CuMoO4-III [P-1] | PET-OMat-S (machine-learned potential) (remark: not the ground state) | unit cell volume: 141.3 Å³ | number of formula units Z: 2
GaTeS [P2₁/c, no. 14] | r²SCAN | cell volume (12 atoms): 297.3 Å³